Computed values

At the DFT (r2SCAN) level, BiCuZrS4 in Imma shows an electron Frohlich coupling of 0.717, an electron polaron binding of 22 meV, an electron polaron mass of 0.41 m_e, a hole Frohlich coupling of 0.888, a hole polaron binding of 27 meV and a hole polaron mass of 0.68 m_e.

At the DFT (r2SCAN) level, monoclinic ordered AgGaSe0.5S1.5 in C2 shows an electron Frohlich coupling of 0.384, an electron polaron binding of 13 meV, an electron polaron mass of 0.17 m_e, a hole Frohlich coupling of 0.786, a hole polaron binding of 27 meV and a mean longitudinal polar phonon of 34 meV.

At the DFT (r2SCAN) level, tetragonal InO in I4/mmm shows an electron Frohlich coupling of 0.589, an electron polaron binding of 37 meV, an electron polaron mass of 0.17 m_e, a hole Frohlich coupling of 1.26, a hole polaron binding of 82 meV and a mean longitudinal polar phonon of 63 meV.

According to DFT (r2SCAN), orthorhombic GaCuTeS in I212121 has an electron Frohlich coupling of 0.152, an electron polaron binding of 5.0 meV, an electron polaron mass of 0.13 m_e, a hole Frohlich coupling of 0.277, a hole polaron binding of 9.0 meV and a mean longitudinal polar phonon of 33 meV.

According to DFT (r2SCAN), fluorite-type SrF2 has an electron Frohlich coupling of 3.82, an electron polaron binding of 194 meV, an electron polaron mass of 1.3 m_e, a hole Frohlich coupling of 9.52 and a mean longitudinal polar phonon of 48 meV.

At the DFT (r2SCAN) level, ErPtSb in F-43m shows an electron Frohlich coupling of 0.023, an electron polaron binding of 0.41 meV, an electron polaron mass of 0.042 m_e, a hole Frohlich coupling of 0.055, a hole polaron binding of 0.95 meV and a hole polaron mass of 0.23 m_e.

At the r2SCAN+rVV10 and r2SCAN level, Ho(OH)2Cl in P21/m shows an electron Frohlich coupling of 3.37, an electron polaron binding of 168 meV, an electron polaron mass of 2.1 m_e, a hole Frohlich coupling of 4.45, a hole polaron binding of 226 meV and a mean longitudinal polar phonon of 47 meV.

At the r2SCAN+rVV10 and r2SCAN level, CuAu-I In0.5Al0.5As shows an electron Frohlich coupling of 0.126, an electron polaron binding of 4.3 meV, an electron polaron mass of 0.093 m_e, a hole Frohlich coupling of 0.248, a hole polaron binding of 8.4 meV and a hole polaron mass of 0.39 m_e.

According to DFT (r2SCAN), cubic Ti2Tm2O7 in Fd-3m has an electron Frohlich coupling of 2.78, an electron polaron binding of 230 meV and a mean longitudinal polar phonon of 80 meV.

According to r2SCAN+rVV10 and r2SCAN, tetragonal BiBa4SbO in I4mm has an electron Frohlich coupling of 0.962, an electron polaron binding of 20 meV, an electron polaron mass of 0.27 m_e, a hole Frohlich coupling of 1.19, a hole polaron binding of 24 meV and a hole polaron mass of 0.43 m_e.

According to DFT (r2SCAN), rhombohedral BiLuO3 in R-3 has an electron Frohlich coupling of 2.31, an electron polaron binding of 140 meV, an electron polaron mass of 1.3 m_e, a hole Frohlich coupling of 4.67, a hole polaron binding of 297 meV and a mean longitudinal polar phonon of 59 meV.

At the DFT (r2SCAN) level, rhombohedral AlNdO3 in R-3c shows an electron Frohlich coupling of 2.59, an electron polaron binding of 189 meV, an electron polaron mass of 1.6 m_e and a mean longitudinal polar phonon of 70 meV.

According to DFT (r2SCAN), double perovskite Ca2NaIO6 has an electron Frohlich coupling of 2.92, an electron polaron binding of 177 meV, an electron polaron mass of 1.3 m_e and a mean longitudinal polar phonon of 58 meV.

At the DFT (r2SCAN) level, PdP2O6 in Pmna shows an electron Frohlich coupling of 4.04 and a mean longitudinal polar phonon of 98 meV.

According to DFT (r2SCAN), tetragonal V2Mg2SrO8 in I41cd has an electron Frohlich coupling of 8.93, a hole Frohlich coupling of 9.96 and a mean longitudinal polar phonon of 49 meV.

At the r2SCAN+rVV10 and r2SCAN level, BaGa2SiSe6 in P1 shows an electron Frohlich coupling of 1.86, an electron polaron binding of 33 meV, an electron polaron mass of 0.74 m_e and a mean longitudinal polar phonon of 17 meV.